{"formula": "orthorhombic Y2Rh4Sn3", "sg": "Cmce, #64", "xc": "r2SCAN", "DOS at the Fermi level (SOC included) [per eV per atom]": 0.56}
{"formula": "tetragonal Au4Zn5", "sg": "I4/mmm, #139", "xc": "r2SCAN", "DOS at the Fermi level (SOC included) [per eV per atom]": 0.24}
{"formula": "trigonal TlMnMoO6", "sg": "P312, #149", "xc": "r²SCAN+U", "DOS at the Fermi level (SOC included) [per eV per atom]": 0.20}
{"formula": "monoclinic Tl2BaPaSe4", "sg": "P2/m, #10", "xc": "r²SCAN+rVV10", "DOS at the Fermi level (SOC included) [per eV per atom]": 0.39}
{"formula": "Sn3SbAs2", "sg": "Fmm2", "xc": "r²SCAN+rVV10", "DOS at the Fermi level (SOC included) [per eV per atom]": 0.29}
{"formula": "Au5InBi", "sg": "P4/mmm", "xc": "r2SCAN", "DOS at the Fermi level (SOC included) [per eV per atom]": 0.36}
{"formula": "orthorhombic V12Sn3Bi", "sg": "Pmmm, #47", "xc": "r2SCAN", "DOS at the Fermi level (SOC included) [per eV per atom]": 0.83}
{"formula": "cubic CoIrCuSi", "sg": "F-43m, #216", "xc": "r2SCAN", "DOS at the Fermi level (SOC included) [per eV per atom]": 0.28, "cohesive energy including spin-orbit coupling [eV/atom]": 5.16}